RbAuF6 (rubidium gold fluoride) [R-3, #148]
functional: r²SCAN
electron Frohlich coupling: 15.4
hole Frohlich coupling: 11.6
mean longitudinal polar phonon: 20 meV

Mo-Ru-Ga compound Mo2Ru3Ga [P4/mmm, #123]
functional: r²SCAN
elastic constant (C11): 423 GPa
elastic constant (C12): 154 GPa
elastic constant (C13): 241 GPa
elastic constant (C33): 332 GPa
elastic constant (C44): 146 GPa
elastic constant (C66): 113 GPa